Task: estimate the r2SCAN shifted to the HSE06 gap result for KBi(IO3)3(OH) [P-1].
Answer: RI (long-wavelength limit) 2.01, electronic contribution to the dielectric constant 4.05, refractive index at a wavelength of 589 nm 2.07, optical anisotropy Δn in the long-wavelength limit 0.150, birefringence Δn at 589 nm 0.166 and Abbe number (νd) 23

Task: estimate the LDA result for Cr4GaTe4Se4 [F-43m, cubic].
Answer: theoretical E_gap 0.00 eV

Q: What does r2SCAN give for C15 YFe2 [Fd-3m, cubic]?
A: The pressure shift rate of the highest-frequency vibrational mode is 1.7 cm-1/GPa, the Grüneisen parameter of the highest-frequency mode is 0.83, the minimum mode Grüneisen parameter γ_min (ω ≥ 50 cm-1) is 0.83 and the bulk modulus B is 94 GPa.

Task: estimate the r2SCAN+U result for CaMn2O(PO4)2 [Pnma, orthorhombic].
Answer: VB effective density of states at 300 K 3.9e+20 cm⁻³, energy offset ΔE to the next same-spin valence band 0.00 eV and absolute energy difference between the majority- and minority-spin VBMs 1.29 eV